Computed values

According to VASP (mBJ), a 10-micron film of diamond-structure carbon containing 2 × 10¹⁵ dopants per cm³ has a breakdown voltage V_B of 2320 V, a drift velocity of electrons at breakdown of 1.78 10⁷ cm/s and a hole impact ionization threshold energy of 7.11 eV. At the r2SCAN meta-GGA level, TlHgO2 (C2) shows a heat of formation of -0.43 eV per atom. According to r²SCAN, of the electrons alone, at long wavelengths, NiSi3P4 (I-42m) has an optical index n of 4.002 and a birefringence Δn of 0.123. At the r2SCAN meta-GGA level, NaReO4 (I-42m) (remark: without LO-TO splitting) shows an ω_max(Γ) of 985 cm^-1. According to WC, Pb2CdTe3 (P-3m1) has a C44 of 26.07 GPa, a Hill-averaged Poisson ratio of 0.318, an aggregate compressional wave velocity V_P of 3.054 km s⁻¹, a transverse wave speed c_T in a polycrystalline solid of 1.577 km s⁻¹ and a Debye temperature from elastic constants of 166.4 K. At the derived from perturbation theory for the dielectric response (r²SCAN) level, alpha-MoO3 (Pnma) shows a greatest of the three principal refractive indices of 2.40 and a maximum principal value of the molybdenum Born effective charge tensor of 7.64 e. At the r2SCAN meta-GGA level, CeNiSn (F-43m) shows a heat of formation of -0.65 eV per atom. At the r2SCAN meta-GGA level, YAl2Ge2 (P-3m1) shows an α_sol (flat surface) of 49 %, a Q_LSP (−ε′/ε″) at 800 nm of 0.00, an optical reflectivity at a wavelength of 800 nm of 41 % and a visible light transmittance of a film 10 nm thick of 28 %. As measured, unstrained ZnSe (cubic, F-43m) has a band gap of 2.6 eV. According to GW (G₀W₀@PBE), zinc blende ZnSe (F-43m) (biaxial ε_∥ = -2%, (001) plane) has a calculated energy band gap of 2.40 eV. Experiment gives Mo5Si3 (I4/mcm) a formation enthalpy of -285 kJ/mol (298 K). At the DFT (PBE) level, tetragonal Mo5Si3 shows a heat of formation of -0.40 eV per atom. According to r2SCAN meta-GGA, KInSbH (P3m1) has a heat of formation of -0.40 eV per atom. According to r²SCAN+U, KMnF4 (Cmc21) has a calculated energy band gap of 1.45 eV. According to r²SCAN+U, GdCdAlTiO6 (P-1) has a max. atomic moment of 6.88 Bohr magnetons, a saturation magnetization of 0.00 T and a ferromagnetic stabilization energy relative to the lowest competing magnetic order of -1 meV per magnetic atom. At the EAM (force field) level, NiPtCu2 (I4/mmm) shows a lowest ω_opt(Γ) (< 0 if imaginary) of 148.1 cm^-1. At the r2SCAN meta-GGA level, Na2Ag2O3 (C2/m) shows an average volume per atom of 15.0 Å³/atom. According to r²SCAN+U, Sr2MnSiO6 (P21/m) has a crystallographic density D_x of 4.51 g/cm3 and an energy relative to competing phases of 69 meV per atom.